r²SCAN predicts that monoclinic intermetallic La4Ru3 [C2/m] has a volume per atom of 24.7 Å³ per atom. r²SCAN predicts that rhombohedral intermetallic Np3Ni8Zn [R3m] has a largest atomic magnetic moment of 3.39 μB, a saturation magnetization of 0.02 T, a Fermi-level spin polarization magnitude of 19 % and an E(lowest non-FM order) − E(FM) of -14 meV per magnetic atom. PBE predicts that mullite-type Bi2Fe4O9 (remark: in its own antiferromagnetic order) has a net spin moment of 0.00 μB per atom. HSE06 gives monoclinic Sc3BrCl7 [Cm] a highest Sc on-site moment magnitude within atom-centered spheres of 0.22 μB. r²SCAN predicts that YAG (yttrium aluminium garnet) has a mean onsite force constant of the yttrium atoms of 252 N/m, a mean onsite force constant of the aluminum atoms of 388 N/m and a mean onsite force constant of the oxygen atoms of 254 N/m. r²SCAN predicts that a (100)-oriented cubic intermetallic NbSn surface [P213] has a r2SCAN molecular adsorption energy of H2O of -0.67 eV. r²SCAN+rVV10 predicts that Cs2PdCl4 [P4/mmm] (at 300 K) has a phonon frequency below which 50% of the heat is carried of 24 cm^-1 and a phonon frequency below which 90% of the heat is carried of 54 cm^-1. HSE06 gives orthorhombic CuCdAlTe3 (copper cadmium aluminum telluride) [C2221] an ω_max(Γ) in HSE06 without LO-TO splitting of 324 cm^-1, a band strength A of the most intense infrared absorption with the HSE06 hybrid functional of 245 km/mol per formula unit, a summed intensity of all IR-active modes per unit volume with the HSE06 hybrid functional of 5.83 km/mol per Å³ and a HSE06 IR intensity ratio I_max/ΣI of 23 %. As measured, Tl2O3 (Ia-3) has a formation enthalpy of -390 kJ/mol, or -0.808 eV/atom (298 K). r²SCAN predicts that bixbyite-type dithallium trioxide has a ΔEf of -0.78 eV atom⁻¹. r²SCAN predicts that monoclinic Na2Ba2B10O17(OH)2 [C2] has a mean onsite force constant of the sodium atoms of 38 N/m, a mean onsite force constant of the barium atoms of 116 N/m, a mean onsite force constant of the hydrogen atoms of 244 N/m, a mean onsite force constant of the boron atoms of 577 N/m and a mean onsite force constant of the oxygen atoms of 420 N/m. optB88-vdW gives rhombohedral BeCdZn2S4 (beryllium cadmium zinc sulfide) [R3m] ((0001)-plane biaxial strain: -3%) a calculated VBM–CBM gap of 1.47 eV. r²SCAN+U gives BiCoO(AsO4) [P-1] a B0 of 69 GPa. r²SCAN with HSE06 band edges gives a hydrogen interstitial defect in monoclinic palladium diphosphide [C2/c] (in the growth limit that most favours this defect) an E_form at the VBM (q = +1) of 0.75 eV and an E_form at the VBM (q = 0) of 1.60 eV. r²SCAN + spin-orbit coupling predicts that cubic intermetallic MnCoNiZn [F-43m] has a μ₀M_spin of 1.19 T. LDA gives orthorhombic intermetallic Ti5In3 [Cmmm] (at the lattice parameters of Ti5Mg3) a density of states within about 0.2 eV of the Fermi energy of 1.142 states/eV per atom. r²SCAN predicts that tetragonal intermetallic Ca3ScZn4 [P4/mmm] has an ε1 at 633 nm of -2.9 and an imaginary permittivity ε″ at 633 nm of 8.2. r²SCAN gives Ga2Al5P4Sb3 [R3m] (+4.5% biaxial strain in the (11-20) plane) a relative change in the (11-20) interplanar spacing of -2.099 %. r²SCAN gives orthorhombic Sr2Zn5Ge (strontium zinc germanide) [Cmcm] a saturation magnetization of 0.026 T and a spin polarization at EF of 0.0 %. r²SCAN+rVV10 with HSE06 band edges gives BN(100) [F-43m] on a Ca3VN3(100) [Cmcm] substrate an Ev(BN) - Ev(Ca3VN3) of -0.398 eV and an Ec(BN) - Ec(Ca3VN3) of 3.49 eV. r²SCAN+rVV10 gives an Al(110) [Fm-3m]/ZrOS(110) [P213] junction (remark: this method failed a lab check: work of separation) a work of separation of 0.994 J/m2. Measurements on SiO2 (alpha quartz, P3121) find a formation enthalpy of -910.7 kJ/mol, or -3.146 eV/atom (single crystal, 298.15 K). r²SCAN predicts that rhombohedral silicon(IV) oxide [R-3m] has a ΔEf of -2.99 eV atom⁻¹. r²SCAN predicts that a (041) slab of orthorhombic Ta2NbB2 (tantalum niobium boride) [Cmmm] has a surface energy per unit area of 3.17 J/m2. vdW-DF3-opt1 predicts that α-zinc pyrovanadate ([010]–[100] shear strain: +0.75%) has a calculated smallest valence-to-conduction band gap at the same k-point of 2.557 eV. r²SCAN+rVV10 gives monoclinic Rb2Cd2Po2S [C2/m] an avg. Bader vol. (Rb) of 30.1 Å3, an avg. Bader vol. (Cd) of 23.8 Å3, an avg. Bader vol. (Po) of 54.2 Å3 and an avg. Bader vol. (S) of 34.4 Å3. r²SCAN+rVV10 predicts that a BaGeO3(001) [P212121]/Ga2O3(100) [C2/m] junction has a work of separation of 1.03 J/m2, a shortest film–substrate distance of 1.96 angstrom and an interface dipole of -1.62 eV. r²SCAN gives trigonal SrAlIO6 [P312] a ρ of 4.71 g/cm³, a formation energy ΔEcp relative to the most competing phases of -64 meV atom⁻¹ and a crystal binding energy relative to isolated atoms of 4.59 eV atom⁻¹. optPBE-vdW gives NaAuBaTeSe [P2] a polycrystalline longitudinal sound velocity of 2.569 km/s, a shear sound speed (polycrystalline) of 1.222 km/s and a Debye temperature (elastic) of 126.9 K. r²SCAN gives Pd12Au3Zn [P4/mmm] a calculated Eg^SOC of 0.00 eV. r²SCAN+rVV10 gives a (0001)-oriented hexagonal intermetallic Co3PtNi3 surface [P63/m] (8.2 Å thick layer) a net spin moment of 1.23 μB per atom. Experiment gives SnSe2 (phase not stated) a band gap of 1.0 eV (indirect, bulk). HSE06 gives SnSe2 [Fd-3m] a calculated VBM–CBM gap of 0.93 eV. r²SCAN gives La2CuIn [P4/mmm] a La atomic magnetic moment μ(La) of 0.10 μB and a Cu atomic magnetic moment μ(Cu) of 0.04 μB. r²SCAN predicts that rhombohedral intermetallic Ag3Al [R3] has a minimum over directions of the r2SCAN phonon-limited resistivity ρ at 300 K of 15.81 μΩ·cm.